Computed values

Compound, Space group, System, Method, Remark, Result
barium calcium tungsten oxide, C2/m, holes in the valence band, r2SCAN+SOC, -, Seebeck coefficient at room temperature and a carrier concentration of 1e+18 cm⁻³ 789 uV/K; Seebeck coefficient at room temperature and a carrier concentration of 1e+19 cm⁻³ 591 uV/K; Seebeck coefficient at room temperature and a carrier concentration of 1e+20 cm⁻³ 393 uV/K; Seebeck coefficient at room temperature and a carrier concentration of 1e+21 cm⁻³ 198 uV/K
Sr-Zn-Bi compound SrZnBi2, I4/mmm, electron carriers, HSE06+SOC, -, Seebeck coefficient at room temperature and a carrier concentration of 1e+18 cm⁻³ -6 uV/K; Seebeck coefficient at room temperature and a carrier concentration of 1e+19 cm⁻³ -10 uV/K; Seebeck coefficient at room temperature and a carrier concentration of 1e+20 cm⁻³ -43 uV/K; Seebeck coefficient at room temperature and a carrier concentration of 1e+21 cm⁻³ -54 uV/K
K3(SeO4)F, I4/mcm, electron carriers, HSE06+SOC, -, Seebeck coefficient at room temperature and a carrier concentration of 1e+18 cm⁻³ -425 uV/K; Seebeck coefficient at room temperature and a carrier concentration of 1e+19 cm⁻³ -233 uV/K; Seebeck coefficient at room temperature and a carrier concentration of 1e+20 cm⁻³ -81 uV/K
In3AsSe3, Pmn21, electrons, HSE06+SOC, -, Seebeck coefficient at room temperature and a carrier concentration of 1e+18 cm⁻³ -228 uV/K; Seebeck coefficient at room temperature and a carrier concentration of 1e+19 cm⁻³ -79 uV/K; Seebeck coefficient at room temperature and a carrier concentration of 1e+20 cm⁻³ -21 uV/K
Mg2SnGeP4, I-4, electron carriers, r2SCAN+SOC, -, Seebeck coefficient at room temperature and a carrier concentration of 1e+18 cm⁻³ -551 uV/K; Seebeck coefficient at room temperature and a carrier concentration of 1e+19 cm⁻³ -354 uV/K; Seebeck coefficient at room temperature and a carrier concentration of 1e+20 cm⁻³ -173 uV/K; Seebeck coefficient at room temperature and a carrier concentration of 1e+21 cm⁻³ -60 uV/K
KNaSe, Pnma, electrons, r2SCAN+SOC, -, Seebeck coefficient at room temperature and a carrier concentration of 1e+18 cm⁻³ -324 uV/K; Seebeck coefficient at room temperature and a carrier concentration of 1e+19 cm⁻³ -144 uV/K; Seebeck coefficient at room temperature and a carrier concentration of 1e+20 cm⁻³ -39 uV/K
strontium calcium oxide (Sr2CaO3), P-3m1, holes in the valence band, r2SCAN+SOC, -, Seebeck coefficient at room temperature and a carrier concentration of 1e+18 cm⁻³ 671 uV/K; Seebeck coefficient at room temperature and a carrier concentration of 1e+19 cm⁻³ 474 uV/K; Seebeck coefficient at room temperature and a carrier concentration of 1e+20 cm⁻³ 283 uV/K; Seebeck coefficient at room temperature and a carrier concentration of 1e+21 cm⁻³ 132 uV/K
lanthanum zirconium oxide, C2/m, electron carriers, HSE06+SOC, -, Seebeck coefficient at room temperature and a carrier concentration of 1e+18 cm⁻³ -408 uV/K; Seebeck coefficient at room temperature and a carrier concentration of 1e+19 cm⁻³ -217 uV/K; Seebeck coefficient at room temperature and a carrier concentration of 1e+20 cm⁻³ -70 uV/K
Ca2(PO4)Cl, Pbcm, electrons, r2SCAN+SOC, -, Seebeck coefficient at room temperature and a carrier concentration of 1e+18 cm⁻³ -418 uV/K; Seebeck coefficient at room temperature and a carrier concentration of 1e+19 cm⁻³ -226 uV/K; Seebeck coefficient at room temperature and a carrier concentration of 1e+20 cm⁻³ -77 uV/K; Seebeck coefficient at room temperature and a carrier concentration of 1e+21 cm⁻³ -23 uV/K
Mg2InSbO6, R3, electrons, HSE06+SOC, -, Seebeck coefficient at room temperature and a carrier concentration of 1e+18 cm⁻³ -351 uV/K; Seebeck coefficient at room temperature and a carrier concentration of 1e+19 cm⁻³ -166 uV/K; Seebeck coefficient at room temperature and a carrier concentration of 1e+20 cm⁻³ -47 uV/K
YCu3S3, P-31m, electrons, r2SCAN+SOC, -, Seebeck coefficient at room temperature and a carrier concentration of 1e+18 cm⁻³ -611 uV/K; Seebeck coefficient at room temperature and a carrier concentration of 1e+19 cm⁻³ -414 uV/K; Seebeck coefficient at room temperature and a carrier concentration of 1e+20 cm⁻³ -225 uV/K; Seebeck coefficient at room temperature and a carrier concentration of 1e+21 cm⁻³ -80 uV/K
Ba(SCN)Cl, P21/m, holes in the valence band, r2SCAN+SOC, -, Seebeck coefficient at room temperature and a carrier concentration of 1e+18 cm⁻³ 683 uV/K; Seebeck coefficient at room temperature and a carrier concentration of 1e+19 cm⁻³ 485 uV/K; Seebeck coefficient at room temperature and a carrier concentration of 1e+20 cm⁻³ 292 uV/K; Seebeck coefficient at room temperature and a carrier concentration of 1e+21 cm⁻³ 135 uV/K
rubidium copper carbide (RbCuC2), P42/mmc, holes in the valence band, HSE06+SOC, -, Seebeck coefficient at room temperature and a carrier concentration of 1e+18 cm⁻³ 753 uV/K; Seebeck coefficient at room temperature and a carrier concentration of 1e+19 cm⁻³ 554 uV/K; Seebeck coefficient at room temperature and a carrier concentration of 1e+20 cm⁻³ 357 uV/K; Seebeck coefficient at room temperature and a carrier concentration of 1e+21 cm⁻³ 168 uV/K
silver thioaluminate, P3m1, electron carriers, HSE06+SOC, -, Seebeck coefficient at room temperature and a carrier concentration of 1e+18 cm⁻³ -449 uV/K; Seebeck coefficient at room temperature and a carrier concentration of 1e+19 cm⁻³ -285 uV/K; Seebeck coefficient at room temperature and a carrier concentration of 1e+20 cm⁻³ -160 uV/K; Seebeck coefficient at room temperature and a carrier concentration of 1e+21 cm⁻³ -45 uV/K
AgAsS, Pnma, holes in the valence band, HSE06+SOC, -, Seebeck coefficient at room temperature and a carrier concentration of 1e+18 cm⁻³ 379 uV/K; Seebeck coefficient at room temperature and a carrier concentration of 1e+19 cm⁻³ 196 uV/K; Seebeck coefficient at room temperature and a carrier concentration of 1e+20 cm⁻³ 66 uV/K; Seebeck coefficient at room temperature and a carrier concentration of 1e+21 cm⁻³ 43 uV/K
silver phosphide (AgP15), P-1, electron carriers, r2SCAN+SOC, "The undoped crystal's own electrons and holes change the coefficient by 10 μV/K or more up to 10¹⁸ per cm³ at 900 K, and the second set's often at heavier doping and lower temperature too. Those values hang on the gap, and on giving electrons and holes the same relaxation time. r2SCAN usually makes a gap too narrow. HSE06 gives these bands a gap of 1.64 eV", Seebeck coefficient at room temperature and a carrier concentration of 1e+18 cm⁻³ -512 uV/K; Seebeck coefficient at room temperature and a carrier concentration of 1e+19 cm⁻³ -319 uV/K; Seebeck coefficient at room temperature and a carrier concentration of 1e+20 cm⁻³ -160 uV/K; Seebeck coefficient at room temperature and a carrier concentration of 1e+21 cm⁻³ -56 uV/K
ZnBe2Te3, Cc, electrons, r2SCAN+SOC, -, Seebeck coefficient at room temperature and a carrier concentration of 1e+18 cm⁻³ -493 uV/K; Seebeck coefficient at room temperature and a carrier concentration of 1e+19 cm⁻³ -301 uV/K; Seebeck coefficient at room temperature and a carrier concentration of 1e+20 cm⁻³ -145 uV/K; Seebeck coefficient at room temperature and a carrier concentration of 1e+21 cm⁻³ -41 uV/K
AuSiP, R3m, holes in the valence band, HSE06+SOC, -, Seebeck coefficient at room temperature and a carrier concentration of 1e+18 cm⁻³ 732 uV/K; Seebeck coefficient at room temperature and a carrier concentration of 1e+19 cm⁻³ 534 uV/K; Seebeck coefficient at room temperature and a carrier concentration of 1e+20 cm⁻³ 337 uV/K; Seebeck coefficient at room temperature and a carrier concentration of 1e+21 cm⁻³ 147 uV/K
Hf(SO4)2, Pnma, holes, HSE06+SOC, "The holes are so heavy that they may hop rather than move in bands, which the calculation assumes", Seebeck coefficient at room temperature and a carrier concentration of 1e+18 cm⁻³ 751 uV/K; Seebeck coefficient at room temperature and a carrier concentration of 1e+19 cm⁻³ 553 uV/K; Seebeck coefficient at room temperature and a carrier concentration of 1e+20 cm⁻³ 356 uV/K; Seebeck coefficient at room temperature and a carrier concentration of 1e+21 cm⁻³ 172 uV/K
potassium lithium beryllium fluoride (KLiBeF4), P63, electron carriers, HSE06+SOC, -, Seebeck coefficient at room temperature and a carrier concentration of 1e+18 cm⁻³ -438 uV/K; Seebeck coefficient at room temperature and a carrier concentration of 1e+19 cm⁻³ -245 uV/K; Seebeck coefficient at room temperature and a carrier concentration of 1e+20 cm⁻³ -87 uV/K
Ba-Sr-Sn compound Ba3SrSn2, Ibam, holes in the valence band, HSE06+SOC, -, Seebeck coefficient at room temperature and a carrier concentration of 1e+18 cm⁻³ 337 uV/K; Seebeck coefficient at room temperature and a carrier concentration of 1e+19 cm⁻³ 164 uV/K; Seebeck coefficient at room temperature and a carrier concentration of 1e+20 cm⁻³ 73 uV/K; Seebeck coefficient at room temperature and a carrier concentration of 1e+21 cm⁻³ 26 uV/K
strontium bismuth oxide (SrBi2O4), R-3m, electron carriers, r2SCAN+SOC, -, Seebeck coefficient at room temperature and a carrier concentration of 1e+18 cm⁻³ -707 uV/K; Seebeck coefficient at room temperature and a carrier concentration of 1e+19 cm⁻³ -508 uV/K; Seebeck coefficient at room temperature and a carrier concentration of 1e+20 cm⁻³ -310 uV/K; Seebeck coefficient at room temperature and a carrier concentration of 1e+21 cm⁻³ -116 uV/K
BaAl2Si2O8, P21/c, electrons, HSE06+SOC, -, Seebeck coefficient at room temperature and a carrier concentration of 1e+18 cm⁻³ -396 uV/K; Seebeck coefficient at room temperature and a carrier concentration of 1e+19 cm⁻³ -206 uV/K; Seebeck coefficient at room temperature and a carrier concentration of 1e+20 cm⁻³ -64 uV/K
SrMg2FeH8, P-3m1, holes, r2SCAN+SOC, "The holes are so heavy that they may hop rather than move in bands, which the calculation assumes", Seebeck coefficient at room temperature and a carrier concentration of 1e+18 cm⁻³ 804 uV/K; Seebeck coefficient at room temperature and a carrier concentration of 1e+19 cm⁻³ 606 uV/K; Seebeck coefficient at room temperature and a carrier concentration of 1e+20 cm⁻³ 408 uV/K; Seebeck coefficient at room temperature and a carrier concentration of 1e+21 cm⁻³ 210 uV/K
tungsten digermanide, Pnma, electron carriers, r2SCAN+SOC, "The undoped crystal's own electrons and holes change the coefficient by 10 μV/K or more up to 10²⁰ per cm³ at 300 K, up to 10²¹ at 600 K and up to 10²¹ at 900 K, and the second set's often at heavier doping and lower temperature too. Those values, of which some even have their sign reversed, hang on the overlap, and on giving electrons and holes the same relaxation time. HSE06 gives these bands no gap", Seebeck coefficient at room temperature and a carrier concentration of 1e+21 cm⁻³ -18 uV/K
barium phosphide (Ba3P14), P21/c, holes in the valence band, HSE06+SOC, -, Seebeck coefficient at room temperature and a carrier concentration of 1e+18 cm⁻³ 610 uV/K; Seebeck coefficient at room temperature and a carrier concentration of 1e+19 cm⁻³ 413 uV/K; Seebeck coefficient at room temperature and a carrier concentration of 1e+20 cm⁻³ 227 uV/K; Seebeck coefficient at room temperature and a carrier concentration of 1e+21 cm⁻³ 77 uV/K
Mg2C3, Pnnm, electrons, r2SCAN+SOC, -, Seebeck coefficient at room temperature and a carrier concentration of 1e+18 cm⁻³ -490 uV/K; Seebeck coefficient at room temperature and a carrier concentration of 1e+19 cm⁻³ -294 uV/K; Seebeck coefficient at room temperature and a carrier concentration of 1e+20 cm⁻³ -121 uV/K; Seebeck coefficient at room temperature and a carrier concentration of 1e+21 cm⁻³ -30 uV/K
Zn2Si2AsP3, C2, holes, r2SCAN+SOC, -, Seebeck coefficient at room temperature and a carrier concentration of 1e+18 cm⁻³ 432 uV/K; Seebeck coefficient at room temperature and a carrier concentration of 1e+19 cm⁻³ 253 uV/K; Seebeck coefficient at room temperature and a carrier concentration of 1e+20 cm⁻³ 131 uV/K; Seebeck coefficient at room temperature and a carrier concentration of 1e+21 cm⁻³ 53 uV/K
Janus SnSeS, P3m1, electrons, HSE06+SOC, -, Seebeck coefficient at room temperature and a carrier concentration of 1e+18 cm⁻³ -545 uV/K; Seebeck coefficient at room temperature and a carrier concentration of 1e+19 cm⁻³ -348 uV/K; Seebeck coefficient at room temperature and a carrier concentration of 1e+20 cm⁻³ -165 uV/K; Seebeck coefficient at room temperature and a carrier concentration of 1e+21 cm⁻³ -41 uV/K
Ba5SeS4, Immm, holes in the valence band, HSE06+SOC, -, Seebeck coefficient at room temperature and a carrier concentration of 1e+18 cm⁻³ 594 uV/K; Seebeck coefficient at room temperature and a carrier concentration of 1e+19 cm⁻³ 399 uV/K; Seebeck coefficient at room temperature and a carrier concentration of 1e+20 cm⁻³ 220 uV/K; Seebeck coefficient at room temperature and a carrier concentration of 1e+21 cm⁻³ 73 uV/K
BiSb3S6, P21/m, holes in the valence band, HSE06+SOC, -, Seebeck coefficient at room temperature and a carrier concentration of 1e+18 cm⁻³ 609 uV/K; Seebeck coefficient at room temperature and a carrier concentration of 1e+19 cm⁻³ 411 uV/K; Seebeck coefficient at room temperature and a carrier concentration of 1e+20 cm⁻³ 214 uV/K; Seebeck coefficient at room temperature and a carrier concentration of 1e+21 cm⁻³ 21 uV/K
sodium barium palladium hydride (NaBaPdH3), P63/mmc, holes in the valence band, r2SCAN+SOC, -, Seebeck coefficient at room temperature and a carrier concentration of 1e+18 cm⁻³ 576 uV/K; Seebeck coefficient at room temperature and a carrier concentration of 1e+19 cm⁻³ 379 uV/K; Seebeck coefficient at room temperature and a carrier concentration of 1e+20 cm⁻³ 191 uV/K; Seebeck coefficient at room temperature and a carrier concentration of 1e+21 cm⁻³ 55 uV/K